Simulation summary

| Compound | Space group | System | lab value | Method | Result |
|---|---|---|---|---|---|
| ZnO(0001) covered by NbNi3 | - | - | - | r²SCAN | interface energy 1.53 J/m² |
| MgV2O6 | C2/m | - | - | GGA-PBEsol | computed smallest direct gap 2.728 eV |
| cubic TaN(100) on top of NbO(100) | - | - | - | r²SCAN+rVV10 | work of separation 4.12 J/m²; shortest distance across 2.28 Å; contact potential 0.62 eV |
| CaGaSbO5 | C2/c | - | - | r²SCAN shifted to the HSE06 gap | refractive index at 589 nm (at 11° from c) 1.83; refractive index at 589 nm (at 35° from a) 1.84; refractive index at 589 nm (along b) 1.86 |
| La2Rh3AgAs4 | P-4m2 | - | - | r²SCAN | nearest neighbours (Rh–As) 2.46 Å; nearest neighbours (Ag–As) 2.62 Å; nearest neighbours (La–As) 3.27 Å |
| Pd2Zn2In | P4/mbm | - | - | r²SCAN | nearest neighbours (Pd–Zn) 2.61 Å; nearest neighbours (Pd–In) 2.74 Å |
| CaV2O5 | Pmmn | - | - | r²SCAN | volume 12 Å³/atom |
| Y2Ni3RhGe4 | P-4m2 | - | - | r²SCAN | resistivity times mean free path along worst axis 27.1 ×10⁻¹⁶ Ω m² |
| InS | Pnnm | In 3d core level, reference: indium, in space group 139 | - | r²SCAN | binding energy from the valence band top 443.79 eV; binding energy shift -0.11 eV; initial state part of the shift -0.90 eV; screening part of the shift 0.79 eV |
| Ba2Cu2Cd2S5 | C2/m | - | - | r²SCAN | volume 23 Å³/atom |
| Ni4RhPt | P4/mmm | - | - | r²SCAN | states at the Fermi level per eV per atom of its element (Ni 3d) 1.25; states at the Fermi level per eV per atom of its element (Rh 4d) 0.82; states at the Fermi level per eV per atom of its element (Pt 5d) 0.74 |
| RbMg4SbBi2 | P4/mmm | keeping the CsMg4SbBi2 lattice | - | HISS | computed band gap 1.5 eV |
| ZnTe(100)/KGa3(112) heterojunction | - | - | - | r²SCAN+rVV10 with HSE06 band edges | valence offset (film less substrate) -0.632 eV; conduction offset (film less substrate) 0.883 eV |
| VSb2Se4 | C2/m | at 300 kelvin | - | r²SCAN+rVV10 | cubic forces at classical thermal displacements percent of harmonic 21; four phonon percent of heat carrying phonons scattering 6; tunnelling percent of conductivity 6 |
| La4Al3PtGe4 | C2 | - | - | PET-OMAD-S (machine-learned potential) | volume 23 Å³/atom |
| Tl2NiCl2F2 | C2/m | - | - | r²SCAN+U+rVV10 | hole mass (at 2° from a) 0.83 m_e; hole mass (at 2° from the normal to the ab plane) 2.8 m_e; hole mass (along b) 3.8 m_e |
| BaAu4Ge12 | Im-3 | - | - | r²SCAN | nearest neighbours (Ge–Ge) 2.46 Å; nearest neighbours (Au–Ge) 2.59 Å; nearest neighbours (Ba–Ge) 3.45 Å |
| Ca3Sc2Bi4 | C2/m | - | - | r²SCAN+rVV10 | resistivity times mean free path along worst axis 378 ×10⁻¹⁶ Ω m² |
| GdSn3 | Pm-3m | - | - | r²SCAN | reflectance (450 nm) 69 %; reflectance (550 nm) 71 %; reflectance (633 nm) 71 %; reflectance (650 nm) 72 % |
| Y6Ge2BiSe3 | C2/m | - | - | r²SCAN+rVV10 | absorption of a small sphere in water (400 to 700 nm) 14 μm²/μm³; absorption of a small sphere in water (700 to 1350 nm) 5.0 μm²/μm³ |
| CaN2I2 | C2/m | - | - | r²SCAN shifted to the HSE06 gap with spin–orbit coupling | refractive index at long wavelengths 1.76; electronic permittivity 3.10; refractive index at 589 nm 1.80; birefringence at long wavelengths 0.080; birefringence at 589 nm 0.085; Abbe number 26 |
| SrFe2NAs | Cmcm | - | - | HSE12s | computed band gap 0.0 eV |
| Y3BiO3 | C2/m | - | - | HSE | computed band gap 0.7 eV |
| brookite TiO2 | - | +1.6% strain along [001], no Poisson relaxation | unstrained TiO2 (brookite, Pbca): refractive index 2.583 (single crystal, lower of two listed indices); unstrained TiO2 (rutile, P42/mnm): electronic permittivity 7.37 (weighted mean over directions) | r²SCAN+D3(BJ)-ATM | lowest optical phonon at the zone centre (negative if imaginary) 115.4 cm⁻¹; mean electronic relative permittivity 6.332; long-wavelength refractive index (mean over directions) 2.516 |